Computed values

Compound & Space group & Case & Functional & Lattice part of the thermal conductivity parallel to c at room temperature (Boltzmann transport theory, HSE06 hybrid DFT) [W/m·K] \\
\hline
Mg3MoN4 & #215 & temperature: 300 & HSE & 46.44 \\
AlO3Sc & #160 & temperature: 300 & HSE & 19.12 \\